formula & space group & functional & enthalpy of formation [eV atom⁻¹] \\
\hline
GaNb$_{2}$ & I4/mmm & WC & -0.2 \\